Computed values

## Zr2N2O (No. 139), (100) facet, 8.0 Å film
HISS results
remark: doubtful: it includes the strain energy of another functional's geometry
surface energy: 1.2 J/m²